- K₂ThSnS₄ (P2/m): r2SCAN average bond length from S to its 6 closest atoms 3.055 Å